compound, space group, method, result
Ag7Al, I4/mmm, r²SCAN, cell volume 271.4 Å³; number of atoms in the cell 16
Li3Ni2RuO6, C2, r2SCAN+U, cell volume (24 atoms) 211.4 Å³
Mn2Fe2Ni, Cm, MEAM (force field), cell volume 118.8 Å³; number of atoms in the cell 10; volume per atom 11.88 Å³
Ga2NP, Pmn21, sX-LDA, cell volume 120.4 Å³; number of atoms in the cell 8
InGaO3, R32, GGA-PBE, cell volume (hexagonal axes) 349.4 Å³; number of formula units Z 6
TiNbVIn, F-43m, r²SCAN, cell volume (Z = 4) 281.9 Å³
Al2SbAs, P-4m2, PET-MAD-S 1.6 (machine-learned potential), cell volume 104.5 Å³; number of formula units Z 1
α-TiAu, -, r²SCAN, cell volume 67.32 Å³; number of formula units Z 2
HfNiGa, P-62m, GGA-PBEsol, cell volume (9 atoms) 134.6 Å³; volume per atom 14.95 Å³
WVN, P2/m, GGA-PBEsol, cell volume (6 atoms) 66.00 Å³; volume per atom 11.00 Å³
ordered HgSe0.25Te0.75, Amm2, r²SCAN, cell volume (16 atoms) 543.9 Å³; volume per atom 33.99 Å³
FeB4, Pnnm, PET-OMat-S (machine-learned potential), cell volume (10 atoms) 71.59 Å³
LaAg2O4, I41/a, SG4, cell volume 377.1 Å³; number of atoms in the cell 28; volume per atom 13.47 Å³
Nb3B4, Immm, r²SCAN, cell volume 146.4 Å³; number of formula units Z 2
NiAsS, Pmn21, BEEF-vdW, cell volume (Z = 2) 98.09 Å³
SrZn2AlGe, I4mm, PBEsol+D3(BJ), cell volume 190.5 Å³; number of atoms in the cell 10
Ag2CuAsTe4, I-4, r²SCAN, cell volume (Z = 2) 475.4 Å³
MgPd9Ga2, P4/mmm, r²SCAN, cell volume (12 atoms) 178.0 Å³
YCo2Si2, I4/mmm, GGA-PBEsol, cell volume (Z = 2) 142.1 Å³; volume per atom 14.21 Å³
Na8SnP4, Fd-3m, r²SCAN, cell volume 2516 Å³; number of formula units Z 8
Cu2AlSe2, I4/mmm, PET-OMat-S (machine-learned potential), cell volume 179.8 Å³; number of atoms in the cell 10
ordered Cd0.25Zn0.75Te, Pm, revPBE+D3, cell volume 245.1 Å³; number of atoms in the cell 8; volume per atom 30.63 Å³
AuIrTe2, R-3m, r²SCAN, "cell volume (hexagonal axes, Z = 3) 326.3 Å³"
C10H6Te2, P-1, rVV10, cell volume (36 atoms) 453.4 Å³; volume per atom 12.59 Å³